First-principles data

triclinic BaGa2GeTe6 [No. 1] was studied in HSEsol, where its unit cell volume equals 330.3 Å³ and its number of atoms in the cell equals 10. trigonal cobalt trichloride [No. 162] was studied in rVV10, where its cell volume (8 atoms) equals 165.8 Å³. Within r²SCAN, monoclinic MgSe3Sn2TeZn [No. 8] is found to have a cell volume of 449.0 Å³, a number of formula units Z of 2 and a volume per atom of 28.06 Å³. rhombohedral MgO6SnY2 [No. 148] was studied in SevenNet-0 (machine-learned potential), where its unit cell volume (hexagonal axes, 30 atoms) equals 387.1 Å³. Within LDA, Hg2SSe [R-3m] is found to have a conventional cell volume (hexagonal axes) of 253.1 Å³ and a number of formula units Z of 3. cubic cobalt [No. 225] was studied in vdW-DF-cx, where its cell volume V (4 atoms) equals 42.08 Å³ and its volume per atom equals 10.52 Å³. Within r2SCAN+rVV10, PtSnO4(CO2) [Pmn21] is found to have a unit cell volume of 861.1 Å³ and a number of atoms in the cell of 72. Within HSE, rhombohedral AuO2Sc [No. 166] is found to have a volume of the conventional unit cell (hexagonal axes) of 165.7 Å³ and a number of atoms in the cell of 12. Within PBE+D3, trigonal tellurium is found to have a cell volume V (3 atoms) of 99.03 Å³. orthorhombic Al2Ta [No. 70] was studied in HSE, where its cell volume (Z = 8) equals 398.8 Å³. tetragonal InMn7N2 [No. 123] was studied in GGA-PBEsol (remark: doubtful), where its unit cell volume equals 107.5 Å³ and its number of atoms in the cell equals 10. YNi2O4 [I41/a] was studied in r²SCAN, where its unit cell volume (Z = 4) equals 293.4 Å³. Within GGA-PBEsol, tetragonal cesium superoxide is found to have a unit-cell volume (6 atoms) of 133.3 Å³. orthorhombic S3SeTeZn5 [No. 44] was studied in Stillinger-Weber (force field), where its unit cell volume equals 445.1 Å³, its number of formula units Z equals 2 and its volume per atom equals 22.26 Å³. Within PET-OMat-S (machine-learned potential), tetragonal Ce2CuGa3Pd4 [No. 115] is found to have a volume of the unit cell of 189.3 Å³ and a number of atoms in the cell of 10. orthorhombic AsBaIZn [No. 25] was studied in MACE-MPA-0 (machine-learned potential), where its unit cell volume (4 atoms) equals 160.2 Å³. Within rSCAN, chalcopyrite copper gallium disulfide is found to have a unit cell volume (Z = 4) of 299.7 Å³. tetragonal CaCdF4 [No. 141] was studied in SevenNet-0 (machine-learned potential), where its volume of the conventional unit cell (24 atoms) equals 333.6 Å³. Within r2SCAN+rVV10, orthorhombic Au5Sb3Sr2 [No. 72] is found to have a volume of the conventional unit cell of 972.8 Å³ and a number of formula units Z of 4. monoclinic C5Nb2Ta8 [No. 12] was studied in GGA-PBEsol, where its unit cell volume (30 atoms) equals 409.6 Å³. Within r2SCAN+U+rVV10, orthorhombic FeO3Sr2 [No. 71] is found to have a unit-cell volume of 178.0 Å³, a number of atoms in the cell of 12 and a volume per atom of 14.83 Å³. Within r2SCAN+rVV10, tetragonal SiTe6Zn4 [No. 113] is found to have a unit cell volume (22 atoms) of 640.4 Å³ and a volume per atom of 29.11 Å³. cubic double perovskite strontium magnesium molybdate was studied in GGA-PBE, where its volume of the unit cell equals 506.0 Å³, its number of formula units Z equals 4 and its volume per atom equals 12.65 Å³. monoclinic AuF4Pt [No. 12] was studied in GGA-PBEsol, where its unit-cell volume equals 188.8 Å³ and its number of atoms in the cell equals 12. Within EAM (force field), hexagonal CoCu5Ni4 [No. 187] is found to have a unit cell volume (10 atoms) of 115.2 Å³. Within r²SCAN, tetragonal Ga5NSb4 [No. 123] is found to have a unit cell volume of 225.5 Å³ and a number of formula units Z of 1. CeFe3Rh12 [P4/mmm] was studied in r²SCAN, where its conventional cell volume equals 227.8 Å³ and its number of formula units Z equals 1. Within r2SCAN+rVV10, rhombohedral Ca2I6NaRb [No. 146] is found to have a volume of the conventional unit cell (hexagonal axes) of 1253 Å³ and a number of formula units Z of 3. orthorhombic Se2Zr3 [No. 69] was studied in HSE, where its unit-cell volume (20 atoms) equals 445.6 Å³. Within PBE0, Cs2Na2OAt2 [I4/mmm] is found to have a conventional cell volume of 527.2 Å³ and a number of atoms in the cell of 14. Within PET-OMat-S (machine-learned potential), Sc6Ru3Au2 [Immm] is found to have a volume of the conventional unit cell (Z = 2) of 414.6 Å³. Within HSE06+D3(BJ), Sn2SiS3Se3 [P3m1] is found to have a volume of the unit cell (Z = 1) of 194.7 Å³ and a volume per atom of 21.63 Å³.